With r2SCAN+rVV10, we obtain for amorphous Al68Hf19Si13 oxide (remark: a learned potential made the glass) a volumetric mass density of 4.39 g/cm3.
Calculations on Cs4OI2 [I4/mmm, #139] with r2SCAN+rVV10 yield a crystal density of 4.19 g/cm3 and an energy of cohesion of 2.81 eV atom⁻¹.
Calculations on TiOs3 [P63/mmc] (no spin) with r²SCAN yield a crystal density of 17.89 g/cm3, an energy of cohesion of 7.41 eV atom⁻¹ and a density of states at the Fermi level of 0.855 per eV per atom.
Calculations on Al2Fe4La3 [C2/m, #12] with r²SCAN yield a crystal density of 5.88 g/cm3.
Calculations on Be4CdTe5 [P21, #4] with r2SCAN+rVV10 yield a crystal density of 5.35 g/cm3, a formation energy ΔE_cp relative to the most competing phases of 24 meV atom⁻¹ and an energy of cohesion of 3.39 eV atom⁻¹.
With r2SCAN+rVV10, we obtain for Al8ZrC7 [R-3m, #166] a crystal density of 3.49 g/cm3, a formation energy ΔE_cp relative to the most competing phases of 12 meV atom⁻¹, an energy of cohesion of 5.94 eV atom⁻¹ and a density of states at the Fermi level of 0.06 per eV per atom.
Calculations on Y4N3 [I4/mmm, #139] with r²SCAN yield a crystal density of 5.56 g/cm3, an energy of cohesion of 6.02 eV atom⁻¹ and a density of states at the Fermi level of 0.292 per eV per atom.
Calculations on SnBi2SrO6 [R3, #146] with r²SCAN (remark: elastically unstable) yield a crystal density of 7.65 g/cm3.
Calculations on Cu3Co9O16 [P-4m2] with r2SCAN+U yield a crystal density of 6.23 g/cm3 and a formation energy ΔE_cp relative to the most competing phases of 6 meV atom⁻¹.
Calculations on In2SbTe [P4/mmm, #123] with r2SCAN+rVV10 yield a crystal density of 6.98 g/cm3, a formation energy ΔE_cp relative to the most competing phases of 67 meV atom⁻¹, an energy of cohesion of 2.90 eV atom⁻¹ and a density of states at the Fermi level of 0.30 per eV per atom.
Calculations on Pa3AsN4 [P4/mmm] with r²SCAN yield a crystal density of 10.59 g/cm3, a formation energy ΔE_cp relative to the most competing phases of -66 meV atom⁻¹ and an energy of cohesion of 7.05 eV atom⁻¹.
Calculations on glassy In2O3–SnO2–WO3–Ga2O3 (46.9 mol% In2O3, 21.9 mol% SnO2, 21.9 mol% WO3, 9.4 mol% Ga2O3) with r2SCAN+rVV10 (remark: a learned potential made the glass) yield a mass per unit volume of 6.756 g/cm3, a modulus of elasticity in tension of 105.930 GPa, an average cation coordination number of 5.532, an average bond length of 2.077 Å and a formation energy of -1.896 eV atom⁻¹.